Computed values

Task: estimate the DFT-LDA result for monoclinic Zr$_8$MnNi [C2/m] (-1.5% [010] uniaxial strain).
Answer: electronic density of states near the Fermi level (within about 0.2 eV) 1.221 states/eV per atom

Q: What does AM05 give for trigonal Ga$_3$BN$_2$P$_2$ [P3m1] (in the Al$_3$BN$_2$P$_2$ lattice)?
A: The electronic density of states near the Fermi level (within about 0.2 eV) is 0.056 states/eV per atom.

Task: estimate the r2SCAN+D3(BJ) result for trigonal Hf$_2$TiS$_4$Se$_2$ [P$\bar{3}$m1].
Answer: electronic density of states near the Fermi level (within about 0.2 eV) 0.074 states/eV per atom

Q: What does GGA-PBEsol give for trigonal CaMgPd$_2$Si$_2$ [P$\bar{3}$m1] (-0.5% [11$\bar{2}$0] uniaxial strain)?
A: The electronic density of states near the Fermi level (within about 0.2 eV) is 0.421 states/eV per atom, the strain-induced change in total energy is 0.176 meV atom⁻¹ and the uniaxial stress (tension positive) is -0.763 GPa.

Task: estimate the HSE result for trigonal Mg$_2$Ag$_3$In(10$\bar{1}$0) [P$\bar{3}$m1] (film thickness 12.2 Å).
Answer: electronic density of states near the Fermi level (within about 0.2 eV) 0.249 states/eV per atom

Q: What does HISS give for hexagonal Hf$_2$CAs [P6$_3$/mmc] (biaxial ε$_∥$ = -2%, (0001) plane)?
A: The electronic density of states near the Fermi level (within about 0.2 eV) is 0.365 states/eV per atom, the strain-induced change in total energy is 12.72 meV atom⁻¹ and the half-trace of the in-plane stress tensor (compression negative) is -6.949 GPa.

Q: What does HSE give for cubic Ba$_4$Co [Pm$\bar{3}$m]?
A: The electronic density of states near the Fermi level (within about 0.2 eV) is 0.741 states/eV per atom, the G$_{VRH}$ is 9.45 GPa, the modulus of elasticity (Hill average) is 22.70 GPa, the single-crystal elastic constant C11 is 22.75 GPa, the single-crystal elastic constant C12 is 7.60 GPa and the single-crystal elastic constant C44 is 10.96 GPa.

Q: What does WC give for monoclinic Ti$_4$CO [P2/m] (in the Zr$_4$CO lattice)?
A: The electronic density of states near the Fermi level (within about 0.2 eV) is 1.015 states/eV per atom.